First-principles data

Calculations on HgTaO3 (space group C2/m) with DFT-HSE06 yield a unit cell volume (20 atoms) of 358.8 Å³.

With DFT-r2SCAN, we obtain for GaLiO6Si2 (space group C222) a unit cell volume of 267.9 Å³ and a number of atoms in the cell of 20.

Calculations on CsSrIrH6 (space group F-43m) with DFT-PBEsol yield a cell volume (36 atoms) of 529.9 Å³ and a volume per atom of 14.72 Å³.

With MACE-MPA-0 (machine-learned potential), we obtain for Sc2Co2MnFeGe4 (space group C222) (remark: not the ground state) a cell volume of 301.9 Å³ and a number of formula units Z of 2.

With DFT-r2SCAN, we obtain for rock-salt PSn (space group Fm-3m) a unit cell volume of 171.3 Å³, a number of formula units Z of 4 and a volume per atom of 21.41 Å³.

Calculations on AsGa5InP5 (space group P3m1) with PET-MAD-S 1.6+D3(BJ) (machine-learned potential) yield a unit cell volume (Z = 1) of 254.6 Å³.

Calculations on Ba4Cd (space group P-1) with r2SCAN+D3(BJ) yield a volume of the conventional unit cell (Z = 1) of 260.7 Å³ and a volume per atom of 52.14 Å³.

Calculations on TiGeO4 (space group Cmmm) with MACE-MPA-0+D3(BJ) (machine-learned potential) yield a unit cell volume of 120.2 Å³ and a number of atoms in the cell of 12.

With DFT-PBEsol, we obtain for rock-salt LaSb a unit cell volume (Z = 4) of 268.6 Å³.

Calculations on AgBaGe2Zn (space group I-4m2) with DFT-PBEsol yield a unit cell volume (Z = 2) of 215.4 Å³.

Calculations on MgSnO3 (space group R32) with rigid-ion Morse (force field) yield a unit cell volume (hexagonal axes, 30 atoms) of 340.7 Å³ and a volume per atom of 11.36 Å³.

Calculations on famatinite Cu3S4Sb with r2SCAN+rVV10 yield a unit cell volume of 305.9 Å³ and a number of formula units Z of 2.

Calculations on CuSc (space group Pnma) with DFT-r2SCAN yield a unit cell volume of 141.0 Å³, a number of formula units Z of 4 and a volume per atom of 17.62 Å³.

With DFT-PBE, we obtain for cubic O3SnTi a conventional cell volume (5 atoms) of 61.54 Å³.

With PET-OMAD-S (machine-learned potential), we obtain for Cd3Hg2Se2Te3 (space group R3m) a volume of the unit cell (hexagonal axes, 30 atoms) of 958.4 Å³.

With DFT-r2SCAN, we obtain for Al6BNi4O18 (space group Pm) a unit cell volume of 540.0 Å³ and a number of atoms in the cell of 58.

Calculations on Sr3Co2O5Cl2 (space group Fmmm) with r2SCAN+U yield a volume of the unit cell of 735.8 Å³, a number of atoms in the cell of 48 and a volume per atom of 15.33 Å³.

Calculations on Au2Ca2Cu3 (space group C2/m) with DFT-PBEsol yield a cell volume V (14 atoms) of 258.7 Å³ and a volume per atom of 18.48 Å³.

With SevenNet-l3i5 (machine-learned potential), we obtain for GdNbO4 (space group P2/c) a unit-cell volume (12 atoms) of 155.9 Å³ and a volume per atom of 12.99 Å³.

With DFT-PBEsol, we obtain for Ni2Si2Y (space group I4/mmm) a unit cell volume of 145.5 Å³ and a number of formula units Z of 2.

Calculations on Cu4Ir2NiRu5 (space group Cm) with DFT-PBEsol yield a unit-cell volume (Z = 2) of 307.0 Å³ and a volume per atom of 12.79 Å³.

Calculations on LaNb6Sn6 (space group P6/mmm) with DFT-r2SCAN yield a volume of the conventional unit cell of 283.0 Å³ and a number of atoms in the cell of 13.

With r2SCAN+U, we obtain for orthorhombic CaO3V a cell volume of 215.6 Å³ and a number of formula units Z of 4.

With MACE-MPA-0 (machine-learned potential), we obtain for HfSnO4 (space group P-421m) a unit cell volume (12 atoms) of 151.7 Å³.